DFT-LDA predicts that KHSe in R3m has a cell volume (hexagonal axes, 9 atoms) of 204.2 Å³.

r²SCAN predicts that Hf4C3 in R-3m has a cell volume (hexagonal axes, Z = 3) of 298.6 Å³.